## TiV2Re3 (space group P4/mmm)
r2SCAN results
V NQCC (absolute value): 0.535 MHz
highest V NQR frequency: 0.115 MHz

## orthorhombic Au5MgBa12 (space group No. 71)
r2SCAN results
5p-projected electron count per Ba site in the occupied bands: 6.0
E_F-referenced center of mass of the occupied Ba 5p partial DOS: -14.51 eV
5d-projected electron count per Au site in the occupied bands: 9.8
E_F-referenced center of mass of the occupied Au 5d partial DOS: -4.58 eV

## Ba2AgBiO6 (space group Fm-3m)
r2SCAN results
unscreened plasma frequency: 3.12 eV
rms band velocity at the Fermi level: 4.82 ×10⁵ m/s
product of electrical resistivity ρ and carrier mean free path λ: 27.3 ×10⁻¹⁶ Ω m²

## Y3Al5Si (space group P-62m)
PBEsol results
heat of formation: -0.54 eV atom⁻¹

## monoclinic Bi3SbTe2 (space group No. 15), (010) surface plane, slab thickness = 13.9 Å
vdW-DF-cx results
remark: doubtful: it includes the strain energy of another functional's geometry
γ_surf: 0.47 J/m²

## orthorhombic Au3KGeS4 (space group No. 61)
r2SCAN results
magnetic moment per atom: 0.00 μB per atom

## trigonal AgRu4Ir (space group No. 156), at the lattice parameters of IrCo4Ag
HSE06 results
density of electronic states g(E) within roughly 0.2 eV on either side of the Fermi level: 0.650 states/eV per atom

## rhombohedral Zn16MnSc2 (space group No. 160)
r2SCAN results
atomic volume: 15.0 Å³ per atom